First-principles data

RaCaScPO₆ in No. 216 was studied in DFT (r2SCAN), where its volume of the conventional unit cell (40 atoms) equals 468.8 Å³.